* Ta3VW4 in Cmmm: optB88-vdW near-Fermi-level density of states (DOS, window half-width ≈ 0.2 eV) 0.786 states/eV per atom
* Ti4Fe in I4/m, (100) surface, 7.1 Å film: vdW-DF-cx near-Fermi-level density of states (DOS, window half-width ≈ 0.2 eV) 1.443 states/eV per atom
* Sn2Si3 in R-3m, rhombohedral: BEEF-vdW near-Fermi-level density of states (DOS, window half-width ≈ 0.2 eV) 0.029 states/eV per atom
* Ni3Ca2As in R-3m, rhombohedral, with the lattice vectors of Ca2Rh3As: optB88-vdW near-Fermi-level density of states (DOS, window half-width ≈ 0.2 eV) 0.635 states/eV per atom